DFT results

TiOI [Pmmn, orthorhombic] was studied in HSE06 hybrid DFT, where its sizes of the largest moments within atomic spheres (Ti) equals 0.70 μB. Rb2AgBrF3 [Amm2] was studied in HSE06 hybrid DFT, where its sizes of the largest moments within atomic spheres (Ag) equals 0.49 μB, its sizes of the largest moments within atomic spheres (Br) equals 0.14 μB and its sizes of the largest moments within atomic spheres (F) equals 0.11 μB. KLiNbBr$_6$ [C2/c, monoclinic] was studied in HSE06 hybrid DFT, where its sizes of the largest moments within atomic spheres (Nb) equals 0.71 μB. Within HSE06 hybrid DFT, Sr$_2$AgOsO$_6$ [P$\bar{1}$, triclinic] is found to have a sizes of the largest moments within atomic spheres (Os) of 0.83 μB.